DFT results

When monoclinic Tl2HfSe3 in P21/m is calculated with r2SCAN+rVV10 with HSE06 band edges, the n type limit below conduction band is 0.06 eV.